Y6GeTe3Se2 in C2/m was studied in r2SCAN+rVV10, where its volume of the unit cell equals 639.4 Å³, its number of atoms in the cell equals 24 and its volume per atom equals 26.64 Å³.

RhPtP4 in P21/c was studied in r2SCAN meta-GGA, where its volume of the unit cell equals 185.4 Å³, its number of formula units Z equals 2 and its volume per atom equals 15.45 Å³.

NaBi4O6I in P6/mmm was studied in r2SCAN meta-GGA, where its volume of the unit cell equals 306.2 Å³ and its number of atoms in the cell equals 12.

CaBiN in Pmmn was studied in PET-OMAD-S (machine-learned potential), where its unit cell volume equals 125.7 Å³ and its number of atoms in the cell equals 6.

TiCo3 in R-3m was studied in r2SCAN meta-GGA, where its cell volume (hexagonal axes) equals 418.3 Å³, its number of formula units Z equals 9 and its volume per atom equals 11.62 Å³.

beta-brass (CuZn) in Pm-3m was studied in MACE-MPA-0 (machine-learned potential), where its unit cell volume equals 26.03 Å³, its number of formula units Z equals 1 and its volume per atom equals 13.01 Å³.

K2SrF6 in P-1 was studied in r2SCAN meta-GGA, where its conventional cell volume (Z = 1) equals 146.4 Å³.

Be(N3)Br in P2_1/c was studied in r2SCAN meta-GGA, where its volume of the conventional unit cell equals 344.6 Å³ and its number of atoms in the cell equals 20.

Within r2SCAN+rVV10, Rb3MgCd2Cl9 in P-3m1 is found to have a cell volume (Z = 1) of 399.8 Å³.

Within DFT (PBEsol), rock-salt BaS in Fm-3m is found to have a conventional cell volume of 255.2 Å³ and a number of formula units Z of 4.

Within DFT (PBE), ordered Mg0.375Cd0.375Zn0.25S in C2/m is found to have a conventional cell volume (32 atoms) of 597.7 Å³.

Ca3TlN in Pm-3m was studied in r2SCAN meta-GGA, where its cell volume (5 atoms) equals 118.8 Å³ and its volume per atom equals 23.75 Å³.

RuNF2 in P2_1/c was studied in r2SCAN+rVV10, where its unit-cell volume equals 357.8 Å³ and its number of atoms in the cell equals 32.

Within PET-OMat-S (machine-learned potential), MoCo3GeSi3 in R3 is found to have a cell volume (hexagonal axes) of 299.3 Å³ and a number of atoms in the cell of 24.

Within PET-OMat-S (machine-learned potential), W6PtCo in Pm-3 is found to have a volume of the conventional unit cell of 124.1 Å³ and a number of atoms in the cell of 8.

GaC in P-1 was studied in r2SCAN+rVV10, where its cell volume V equals 1002 Å³ and its number of atoms in the cell equals 72.